Simulation summary

Within r²SCAN+U, manganese fluorosilicate (MnSiF<sub>6</sub>) (R-3) is found to have an elastic shear modulus of 28.7 GPa, a Young's modulus of elasticity of 63.4 GPa, a Poisson's coefficient ν of 0.11, a crystallographic density D<sub>x</sub> of 3.43 g/cm3, a B of 22.7 GPa and an A<sub>U</sub> of 4.4.